Calculated properties

Compound & Symmetry & Case & expt. & Functional & Remark & Highest optical phonon frequency at Γ [cm-1] \\
\hline
YZn$_{2}$Ge & P4/mmm, no. 123 & - & - & PBEsol & without LO-TO splitting & 226 \\
KAu$_{2}$AsO$_{4}$ & I222, no. 23 & - & - & r2SCAN & without LO-TO splitting & 737 \\
In(SeO$_{3}$)(OH) & P-1, no. 2 & - & - & r2SCAN & without LO-TO splitting & 3673 \\
Rb$_{3}$Cd$_{2}$Cl$_{7}$ & I4/mmm, no. 139 & - & - & r2SCAN & without LO-TO splitting & 248 \\
TiMo$_{2}$TaS$_{8}$ & P-6m2, no. 187 & - & - & GFN1-xTB (tight binding) & doubtful: it relaxed to a cell whose proportions differ from the given one's by over 8%; without LO-TO splitting & 402 \\
Ba$_{3}$MgPt$_{2}$O$_{9}$ & P6$_{3}$/mmc, no. 194 & - & - & r2SCAN & without LO-TO splitting & 721 \\
hcp Cu & P63/mmc & - & - & GFN1-xTB (tight binding) & without LO-TO splitting & 148 \\
SbP$_{3}$O$_{9}$ & C222$_{1}$, no. 20 & - & - & r2SCAN & without LO-TO splitting & 1285 \\
ZnN$_{2}$F$_{2}$ & C2/m, no. 12 & at p = 0.5 GPa & - & vdW-DF2 & without LO-TO splitting & 2419 \\
ScFeO$_{3}$ & Amm2, no. 38 & - & - & SevenNet-0 (machine-learned potential) & not the ground state; without LO-TO splitting & 635 \\
CdHg$_{4}$STe$_{4}$ & Imm2, no. 44 & - & - & Stillinger-Weber (force field) & without LO-TO splitting & 341 \\
Pb$_{3}$SnS$_{4}$ & R-3m, no. 166 & - & - & r2SCAN & without LO-TO splitting & 237 \\
BaCaAlF7 & P2/c & - & - & r2SCAN & without LO-TO splitting & 679 \\
WNb$_{2}$Rh$_{3}$ & P4/mmm, no. 123 & - & - & PBEsol & without LO-TO splitting & 223 \\
Zr$_{3}$SiC & Pm-3m, no. 221 & - & - & PBEsol & without LO-TO splitting & 604 \\
K$_{4}$Na$_{2}$AsSb & P-6m2, no. 187 & - & - & r2SCAN & without LO-TO splitting & 172 \\
α-LaSc$_{3}$(BO$_{3}$)$_{4}$ & - & - & - & r2SCAN & without LO-TO splitting & 1355 \\
Ca$_{2}$ZnHfS$_{5}$ & Cmc2$_{1}$, no. 36 & - & - & r2SCAN & without LO-TO splitting & 362 \\
ZrTiPbN2 & Cmcm & on the lattice of ZrTiPbO2 & - & HSE06 & without LO-TO splitting & 868 \\
K$_{2}$YNb$_{5}$O$_{15}$ & Cmmm, no. 65 & - & - & r2SCAN & has imaginary modes; without LO-TO splitting & 919 \\
Si & C2/m, no. 12 & - & Si (Fd-3m): highest zone-centre phonon 520 cm⁻¹ (Raman scattering) & LDA & without LO-TO splitting & 541 \\
K$_{2}$TiPoO$_{6}$ & Fm-3m, no. 225 & - & - & PBEsol & without LO-TO splitting & 753 \\
TaNiCo4 & F-43m & - & - & r2SCAN & doubtful; without LO-TO splitting & 394 \\
MAX-phase Hf$_{2}$AlC & - & - & - & r2SCAN & without LO-TO splitting & 601 \\